NZP-type RbZr$_{2}$(PO$_{4}$)$_{3}$, C-on-O substitution (CO), site 36f at 0.05 0.21 0.2 by HSE06 hybrid DFT (remark: further charges may be stable) → ε(4+/2+) − E$_{v}$ 1.52 eV, E$_{c}$ − ε(4+/2+) 4.81 eV, ε(2+/0) − E$_{v}$ 2.55 eV, E$_{c}$ − ε(2+/0) 3.78 eV, ε(0/-) − E$_{v}$ 4.06 eV, E$_{c}$ − ε(0/-) 2.27 eV